formula  symmetry  method  fully spin-polarised energy range at the top of the valence band [eV]  onset of opposite-spin states above the bottom of the conduction band [eV]
EuKPS₄  Pnma  r2SCAN+rVV10  2.43  0.05
CsU(PO4)2  C2/m  r2SCAN+U  0.19  0.21
MoMnTlF₆  P3̄1c  r2SCAN+U  1.63  0.31
Nb₆GdCsCl₁₈  R3  r2SCAN+rVV10  0.00  0.00
PuCuRbS₃  Cmcm  r2SCAN+rVV10  0.44  1.31
CrInSbO₆  P4₂nm  r2SCAN+U  0.25  1.88
WCrSr₂O₆  P2₁/c  r2SCAN+U  1.24  0.83
NiNaCs₂F₆  C2/m  r2SCAN+U  0.81  1.44
Sc2AlCrS6  R3  DFT-r2SCAN  0.02  0.39
NiS₂O₆F₂  P3̄  r2SCAN+U+rVV10  0.33  1.58
C₁₂H₈CoN₁₀  C2/m  r2SCAN+rVV10  0.31  0.03
CrNaSi₂O₆ pyroxene  -  r2SCAN+U  1.06  0.86
Cu3MnV4O14  P1  r2SCAN+U  1.11  1.15
LiFePuO6  P42nm  r2SCAN+U  0.16  0.76
YbPbF₇  P2₁  DFT-r2SCAN  0.99  1.21
Lu₅Gd₃O₁₂  P1  DFT-r2SCAN  0.07  0.02